Simulation summary

chalcopyrite-type CuPN$_2$, Cu 2p photoelectron line, reference: copper, in space group 225 by DFT (r2SCAN) => VBM-referenced binding energy (BE) 932.08 eV, shift in binding energy -0.62 eV, core-level shift excluding final-state screening -2.12 eV, relaxation contribution to the binding energy shift 1.50 eV
orthorhombic SnGe$_3$O$_8$ in Immm, #71, Sn 3d photoelectron line, reference: white tin, in space group 141 by DFT (r2SCAN) => VBM-referenced binding energy (BE) 484.77 eV, shift in binding energy -0.13 eV, core-level shift excluding final-state screening -2.04 eV, relaxation contribution to the binding energy shift 1.91 eV